Compound  Space group  Case  Functional  Directionally averaged mean tensile surface stress f [N/m]
Ca2Ta2O6F  Fd-3m  (3 3 1) facet, terminated by a half layer of O, with O beneath  r2SCAN  1.2